Sr2Pd3ZnGe4 in P-4m2, no. 115 by r2SCAN => mean atoms-in-molecules (AIM) basin volume for Sr 18.2 Å3, mean atoms-in-molecules (AIM) basin volume for Pd 21.8 Å3, mean atoms-in-molecules (AIM) basin volume for Zn 16.2 Å3, mean atoms-in-molecules (AIM) basin volume for Ge 20.1 Å3
Pd7InAs2Te2 in I4/mmm, no. 139 by r2SCAN => mean atoms-in-molecules (AIM) basin volume for Pd 17.7 Å3, mean atoms-in-molecules (AIM) basin volume for In 14.8 Å3, mean atoms-in-molecules (AIM) basin volume for As 19.5 Å3, mean atoms-in-molecules (AIM) basin volume for Te 26.9 Å3
BaGa4O7 in Pmn21 by r2SCAN => mean atoms-in-molecules (AIM) basin volume for Ba 26.7 Å3, mean atoms-in-molecules (AIM) basin volume for Ga 8.7 Å3, mean atoms-in-molecules (AIM) basin volume for O 15.6 Å3
BaIrSi2 in R-3m, no. 166 by r2SCAN => mean atoms-in-molecules (AIM) basin volume for Ba 27.1 Å3, mean atoms-in-molecules (AIM) basin volume for Ir 26.8 Å3, mean atoms-in-molecules (AIM) basin volume for Si 16.6 Å3
C7H2BrCl2N in P21/c, no. 14 by r2SCAN+rVV10 => mean atoms-in-molecules (AIM) basin volume for C 9.7 Å3, mean atoms-in-molecules (AIM) basin volume for H 6.1 Å3, mean atoms-in-molecules (AIM) basin volume for N 22.3 Å3, mean atoms-in-molecules (AIM) basin volume for Br 36.6 Å3, mean atoms-in-molecules (AIM) basin volume for Cl 28.4 Å3
Ag3SF6 in Cmc21, no. 36 by r2SCAN+rVV10 => mean atoms-in-molecules (AIM) basin volume for Ag 18.1 Å3, mean atoms-in-molecules (AIM) basin volume for S 9.2 Å3, mean atoms-in-molecules (AIM) basin volume for F 13.4 Å3
BiGeTe3 in P21/m, no. 11 by r2SCAN+rVV10 => mean atoms-in-molecules (AIM) basin volume for Bi 26.4 Å3, mean atoms-in-molecules (AIM) basin volume for Ge 20.1 Å3, mean atoms-in-molecules (AIM) basin volume for Te 37.2 Å3
La3ZrAl8 in R3m, no. 160 by r2SCAN => mean atoms-in-molecules (AIM) basin volume for La 22.9 Å3, mean atoms-in-molecules (AIM) basin volume for Zr 19.4 Å3, mean atoms-in-molecules (AIM) basin volume for Al 20.8 Å3